formula	space group	method	result
monoclinic Sr2TiO4 (strontium orthotitanate)	No. 14	r2SCAN meta-GGA	effective mass of electrons at an angle of 17° to the normal of the ab plane 1.5 mₑ; electron effective mass along b 1.7 mₑ; electron effective mass at 17° from the a axis 2.3 mₑ
rhombohedral Ce(HCO2)3 (cerous formate)	No. 160	r²SCAN+U	electron effective mass along [001] 23 mₑ
rhombohedral IrNi2ZnO6	No. 146	r²SCAN+U	mn* parallel to the (001) plane 0.87 mₑ; electron effective mass along [001] 3.8 mₑ
C8H10BaN4O8	P-1	r²SCAN+rVV10	electron mass 12° off the [1−11] direction 1.2 mₑ; electron mass 11° off the [11−1] direction 3.6 mₑ; electron mass 14° off the [1−1−1] direction 5.8 mₑ